{"formula": "Sr2IrSi", "sg": "R3m", "xc": "r²SCAN+rVV10", "CIELAB lightness L*": 75, "redness (a*)": -10, "CIE 1976 b* coordinate": 4, "metric chroma C*ab": 11}
{"formula": "In1 Y6 Zn2", "sg": "Immm, no. 71", "xc": "r2SCAN meta-GGA", "CIELAB lightness L*": 77, "redness (a*)": 3, "CIE 1976 b* coordinate": 7, "metric chroma C*ab": 8}
{"formula": "Pt2 Rh1 Zn4", "sg": "I4/mmm, no. 139", "xc": "r2SCAN meta-GGA", "CIELAB lightness L*": 81, "redness (a*)": 1, "CIE 1976 b* coordinate": 2, "metric chroma C*ab": 2}
{"formula": "Cu2 Pd1 Te6", "sg": "P-31m, no. 162", "xc": "r²SCAN+rVV10", "CIELAB lightness L*": 93, "redness (a*)": 0.00, "CIE 1976 b* coordinate": 2, "metric chroma C*ab": 2}
{"formula": "ScPd2Si", "sg": "Cmcm", "xc": "r2SCAN meta-GGA", "CIELAB lightness L*": 76, "redness (a*)": -1, "CIE 1976 b* coordinate": 2, "metric chroma C*ab": 3}
{"formula": "Cr2 N1 Ru1", "sg": "R3m, no. 160", "xc": "r2SCAN meta-GGA", "CIELAB lightness L*": 83, "redness (a*)": 0.00, "CIE 1976 b* coordinate": 2, "metric chroma C*ab": 2}
{"formula": "YPdAgSi2", "sg": "I-4m2", "xc": "r2SCAN meta-GGA", "CIELAB lightness L*": 73, "redness (a*)": 4, "CIE 1976 b* coordinate": 5, "metric chroma C*ab": 7}
{"formula": "Nb2 V3 W2", "sg": "C2/m, no. 12", "xc": "r2SCAN meta-GGA", "CIELAB lightness L*": 81, "redness (a*)": 0.00, "CIE 1976 b* coordinate": 3, "metric chroma C*ab": 3}
{"formula": "Cu1 Pt1 S2", "sg": "Pmna, no. 53", "xc": "r2SCAN meta-GGA", "CIELAB lightness L*": 67, "redness (a*)": -3, "CIE 1976 b* coordinate": 8, "metric chroma C*ab": 9}
{"formula": "Hf6 N1", "sg": "P-31c, no. 163", "xc": "r2SCAN meta-GGA", "CIELAB lightness L*": 76, "redness (a*)": 0.00, "CIE 1976 b* coordinate": -2, "metric chroma C*ab": 2}
{"formula": "As3 Au1 Ca2 Pd4", "sg": "P-4m2, no. 115", "xc": "r2SCAN meta-GGA", "CIELAB lightness L*": 76, "redness (a*)": 1, "CIE 1976 b* coordinate": 9, "metric chroma C*ab": 9}
{"formula": "Ag2 Cu2 La1", "sg": "I4/mmm, no. 139", "xc": "r2SCAN meta-GGA", "CIELAB lightness L*": 79, "redness (a*)": 11, "CIE 1976 b* coordinate": 6, "metric chroma C*ab": 12}
{"formula": "Ba2 Rh2 Sn1", "sg": "C2/c, no. 15", "xc": "r2SCAN meta-GGA", "CIELAB lightness L*": 76, "redness (a*)": 1, "CIE 1976 b* coordinate": 5, "metric chroma C*ab": 5}
{"formula": "Al1 Cu1 Ga1 Mg3 Y3", "sg": "P-6, no. 174", "xc": "r2SCAN meta-GGA", "CIELAB lightness L*": 83, "redness (a*)": -5, "CIE 1976 b* coordinate": 7, "metric chroma C*ab": 8}
{"formula": "Ag1 Cu1 Rh2 Sc4", "sg": "R-3m, no. 166", "xc": "r2SCAN meta-GGA", "CIELAB lightness L*": 70, "redness (a*)": 4, "CIE 1976 b* coordinate": 11, "metric chroma C*ab": 12}
{"formula": "Cu2 La1 Ni1", "sg": "Cmcm, no. 63", "xc": "r2SCAN meta-GGA", "CIELAB lightness L*": 77, "redness (a*)": 0.00, "CIE 1976 b* coordinate": 3, "metric chroma C*ab": 3}
{"formula": "Ir1 Ti2 Zn1", "sg": "P4/mmm, no. 123", "xc": "r2SCAN meta-GGA", "CIELAB lightness L*": 79, "redness (a*)": -2, "CIE 1976 b* coordinate": 9, "metric chroma C*ab": 10}
{"formula": "Cu3 Si1 Zn2", "sg": "P6_3/mmc, no. 194", "xc": "r2SCAN meta-GGA", "CIELAB lightness L*": 86, "redness (a*)": -1, "CIE 1976 b* coordinate": -1, "metric chroma C*ab": 1}
{"formula": "In1 Ni7 Sb2", "sg": "I4/mmm, no. 139", "xc": "r2SCAN meta-GGA", "CIELAB lightness L*": 82, "redness (a*)": 2, "CIE 1976 b* coordinate": 11, "metric chroma C*ab": 11}
{"formula": "WTeS", "sg": "F-43m", "xc": "r2SCAN meta-GGA", "CIELAB lightness L*": 62, "redness (a*)": -7, "CIE 1976 b* coordinate": 0.00, "metric chroma C*ab": 7}
{"formula": "Sc4SiPTe2", "sg": "P2/m", "xc": "r2SCAN meta-GGA", "CIELAB lightness L*": 68, "redness (a*)": 4, "CIE 1976 b* coordinate": 1, "metric chroma C*ab": 4}
{"formula": "Ti2NiRh5", "sg": "Pbam", "xc": "r2SCAN meta-GGA", "CIELAB lightness L*": 84, "redness (a*)": 4, "CIE 1976 b* coordinate": -5, "metric chroma C*ab": 6}
{"formula": "Au2 Ca6 Rh1", "sg": "P-62m, no. 189", "xc": "r2SCAN meta-GGA", "CIELAB lightness L*": 82, "redness (a*)": -2, "CIE 1976 b* coordinate": 5, "metric chroma C*ab": 5}
{"formula": "L12 uranium trialuminide", "xc": "r2SCAN meta-GGA", "CIELAB lightness L*": 77, "redness (a*)": 3, "CIE 1976 b* coordinate": -5, "metric chroma C*ab": 6}